Simulation summary

K2NpS4 (space group I4/mmm) was studied in r2SCAN+rVV10, where its sizes of spin moments (with spin-orbit coupling, Np) equals 1.36 μB.

Within r2SCAN+rVV10, Bi3Br4EuO4 (space group P4mm) is found to have a sizes of spin moments (with spin-orbit coupling, Eu) of 6.01 μB and a net spin moment (with spin-orbit coupling) of 5.98 μB per formula unit.

Within r2SCAN meta-GGA, CoIr2Ru (space group I4/mmm) is found to have a sizes of spin moments (with spin-orbit coupling, Co) of 1.86 μB, a sizes of spin moments (with spin-orbit coupling, Ru) of 0.21 μB, a sizes of spin moments (with spin-orbit coupling, Ir) of 0.17 μB and a net spin moment (with spin-orbit coupling) of 2.28 μB per formula unit.

Ni4Pu (space group C2/m) was studied in r2SCAN meta-GGA, where its sizes of spin moments (with spin-orbit coupling, Pu) equals 4.23 μB and its net spin moment (with spin-orbit coupling) equals 3.44 μB per formula unit.

Within r2SCAN meta-GGA, Pb4CmF11 (space group R3m) is found to have a sizes of spin moments (with spin-orbit coupling, Cm) of 6.33 μB and a net spin moment (with spin-orbit coupling) of 6.84 μB per formula unit.

MoO6SbSr (space group P-31c) was studied in r2SCAN+U, where its sizes of spin moments (with spin-orbit coupling, Mo) equals 0.56 μB.

AlCrIrO6 (space group P42nm) was studied in r2SCAN+U, where its sizes of spin moments (with spin-orbit coupling, Cr) equals 2.08 μB and its sizes of spin moments (with spin-orbit coupling, Ir) equals 0.26 μB.

CmPt2 (space group Fd-3m) was studied in r2SCAN meta-GGA, where its sizes of spin moments (with spin-orbit coupling, Cm) equals 6.70 μB.

MnO4Te (space group Cmmm) was studied in r2SCAN+U, where its sizes of spin moments (with spin-orbit coupling, Mn) equals 4.08 μB.

Within r2SCAN meta-GGA, BaYOsO6 (space group P312) is found to have a sizes of spin moments (with spin-orbit coupling, Os) of 0.38 μB and a net spin moment (with spin-orbit coupling) of 0.92 μB per formula unit.

TaMn2Ga5 (space group I4/mmm) was studied in r2SCAN meta-GGA, where its sizes of spin moments (with spin-orbit coupling, Mn) equals 3.12 μB and its net spin moment (with spin-orbit coupling) equals 5.90 μB per formula unit.

Within r2SCAN meta-GGA, LaNiRhSb2 (space group P4/nmm) is found to have a sizes of spin moments (with spin-orbit coupling, Rh) of 0.42 μB.